DFT results

* ordered CdTe0.25Se0.75 (Pmm2): r²SCAN+rVV10 and r²SCAN largest thickness-shear coupling k² 1.7 %, largest effective e_31 of a substrate-clamped film 0.20 C/m², maximum thin-film energy harvesting figure of merit 0.4 GPa
* La4O4SeS2 (Amm2): r²SCAN largest thickness-shear coupling k² 15.3 %, largest effective e_31 of a substrate-clamped film 1.06 C/m², maximum thin-film energy harvesting figure of merit 5.9 GPa
* orthorhombic CaBi2Ta2O9: r²SCAN largest thickness-shear coupling k² 26.2 %, largest effective e_31 of a substrate-clamped film 2.32 C/m², maximum thin-film energy harvesting figure of merit 9.3 GPa
* La3AlVSe7 (P63): r²SCAN+rVV10 and HSE06 largest thickness-shear coupling k² 16.6 %, largest effective e_31 of a substrate-clamped film 1.18 C/m², maximum thin-film energy harvesting figure of merit 8.3 GPa